Crystal & Space group & System & Theory & Remark & Result \\
\hline
Hf3ZrTi2N6 & P-6m2 & - & MACE-MPA-0 (machine-learned potential) & - & lowest Γ-point phonon frequency excluding acoustic modes (imaginary reported as negative) 67.98 cm-1 \\
Al3P2As & Imm2 & - & PET-MAD-S 1.6+D3(BJ) (machine-learned potential) & - & lowest Γ-point phonon frequency excluding acoustic modes (imaginary reported as negative) 115.2 cm-1 \\
strontium scandium oxide (Sr3Sc4O9) & R3 & - & rigid-ion Morse (force field) & doubtful & lowest Γ-point phonon frequency excluding acoustic modes (imaginary reported as negative) 16.44 cm-1 \\
HfTaInAl & P4mm & - & HSE06 hybrid DFT & - & lowest Γ-point phonon frequency excluding acoustic modes (imaginary reported as negative) 88.69 cm-1 \\
platinum palladium sulfide (PtPdS4) & P21/c & constrained to the PtPdSe4 lattice & rVV10 & - & lowest Γ-point phonon frequency excluding acoustic modes (imaginary reported as negative) 16.68 cm-1 \\
Ga3P2As & P3m1 & -0.75% biaxial strain in the (0001) plane & GGA-PBEsol & - & lowest Γ-point phonon frequency excluding acoustic modes (imaginary reported as negative) 62.67 cm-1; average κL at 300 K 39.38 W/(m K); in-plane (⊥ c) lattice thermal conductivity at 300 K 42.85 W/(m K); κL along the c axis at 300 K 32.44 W/(m K); orientation-averaged phonon thermal conductivity at 300 K for isotopically pure material 40.80 W/(m K) \\
LuZrZn6 & P-6m2 & - & GGA-PBEsol & - & lowest Γ-point phonon frequency excluding acoustic modes (imaginary reported as negative) 39.68 cm-1 \\
TaNb7 & P4/mmm & - & r2SCAN meta-GGA & - & lowest Γ-point phonon frequency excluding acoustic modes (imaginary reported as negative) 97.94 cm-1 \\
TaNbRu4Cu2 & I4/mmm & - & SevenNet-0 (machine-learned potential) & - & lowest Γ-point phonon frequency excluding acoustic modes (imaginary reported as negative) 47.41 cm-1 \\
AuCu2AsTe4 & I-42m & - & GGA-PBEsol & - & lowest Γ-point phonon frequency excluding acoustic modes (imaginary reported as negative) 37.49 cm-1 \\
thallium gallium aluminum phosphide (TlGa3Al2P6) & P3m1 & - & GFN1-xTB (tight binding) & - & lowest Γ-point phonon frequency excluding acoustic modes (imaginary reported as negative) 31.78 cm-1 \\
sodium magnesium antimonide (NaMgSb) & F-43m & - & GGA-PBEsol & - & lowest Γ-point phonon frequency excluding acoustic modes (imaginary reported as negative) 179.7 cm-1; birefringence (ne − no) 0.000 \\
PtTe2 & P-3m1 & - & WC & - & lowest Γ-point phonon frequency excluding acoustic modes (imaginary reported as negative) 107.5 cm-1 \\
RbHS & P21/m & - & r2SCAN meta-GGA & doubtful: two programs disagree under PBEsol & lowest Γ-point phonon frequency excluding acoustic modes (imaginary reported as negative) 35.82 cm-1 \\
ZrNi2Zn3 & P6/mmm & - & GGA-PBEsol & doubtful: two programs disagree under PBEsol & lowest Γ-point phonon frequency excluding acoustic modes (imaginary reported as negative) 33.52 cm-1 \\
HfTiSe2Te2 & P2/m & under uniaxial strain of -1% in the [010] direction & HSE06+D3(BJ) & - & lowest Γ-point phonon frequency excluding acoustic modes (imaginary reported as negative) -213.2 cm-1 \\